Simulation summary

Fe3Ga2 [C2/m]
functional: DFT-r2SCAN
cell volume: 273.6 Å³
number of atoms in the cell: 20

CuAu-type NiPt
functional: DFT (LDA)
remark: doubtful
cell volume: 24.80 Å³
number of atoms in the cell: 2

Ba4CuZn [P4/mmm]
functional: PET-OMat-S (machine-learned potential)
cell volume: 251.6 Å³
number of atoms in the cell: 6
volume per atom: 41.94 Å³

Li4V2O5 [C2/m]
functional: DFT-r2SCAN
cell volume (Z = 4): 375.8 Å³